Simulation summary

According to DFT (r2SCAN), Hf$_{4}$N$_{3}$S (P6$_{3}$/mmc) has a hyperbolic window width of 0.00 eV and a mean imaginary part of the interband dielectric function from 800 to 2500 nm of 41. According to DFT (r2SCAN), Ba2CaMg9 (R-3m) has a magnitude of the Ca quadrupole coupling constant of 0.691 MHz and a Ca NQR frequency ν$_{NQR}$ (highest line) of 0.148 MHz. At the r²SCAN + spin-orbit coupling level, electrons in Ruddlesden-Popper Ba2ZrO4 (I4/mmm) shows a peak thermoelectric power factor per relaxation time at 300 K of 8.7 ×10¹⁰ W/(m K² s), a peak thermoelectric power factor per relaxation time at 600 K of 17 ×10¹⁰ W/(m K² s) and a peak thermoelectric power factor per relaxation time at 900 K of 28 ×10¹⁰ W/(m K² s). According to r²SCAN+rVV10 with HSE06 band edges, MoTe2 on GaS (remark: this method failed a lab check: barrier for holes) has a valence band offset ΔE$_{v}$ (positive if lower in MoTe$_{2}$) of -1.75 eV. At the DFT (r2SCAN) level, the (100) surface of Pb2SiO5 (C2/c) shows a surface ionization potential (IP) of 6.54 eV. At the DFT (r2SCAN) level, thorium plutonium oxide (Th$_{2}$PuO$_{6}$) (P$\bar{3}$m1) shows a heat of formation of -3.98 eV/atom. At the DFT (r2SCAN) level, trigonal BaSi2 (P-3m1) (at 0.5 GPa) shows a relative change in volume ΔV/V$_{0}$ of -0.929 %. According to r²SCAN+rVV10, a BiOCl/MoSeS heterobilayer has an interface binding energy of 13.9 meV Å⁻², an interlayer distance d of 3.32 Å and an interfacial dipole step ΔV of -0.0658 eV. According to r²SCAN+rVV10, Rb$_{4}$AuI$_{2}$Cl (P2/m) has a splitting of the top two valence bands of 0.19 eV. According to mBEEF, Re$_\text{W}$ in tungsten germanide (WGe$_{2}$) (I4/mmm) (1 out of 9) has a N(E) within ~0.4 eV of E$_{F}$ of 0.240 states/eV per atom. At the r²SCAN+rVV10 with HSE06 band edges level, cubic Li$_{2}$Se(111) with a β-ThCl$_{4}$(100) overlayer shows a valence band offset ΔE$_{v}$ (positive if lower in Li$_{2}$Se) of -4.25 eV and a conduction band offset ΔE$_{c}$ (positive if lower in Li$_{2}$Se) of -2.85 eV. At the HSE06, corrected for spin-orbit coupling level, thallium mercury chloride (TlHgCl$_{3}$) (Pnma) shows a heat of formation of -0.85 eV/atom.